Simulation summary

Calculations on MnV<sub>4</sub>Co<sub>2</sub>Pd (I4/mmm) (in the unit cell of MnFe<sub>4</sub>Co<sub>2</sub>Pd) with PBEsol yield a DOS near E<sub>F</sub> (about ±0.2 eV) of 1.227 states/eV per atom, a spin polarisation of the electronic states near the Fermi level of 23.84 % and a maximum local spin moment of 1.178 Bohr magnetons.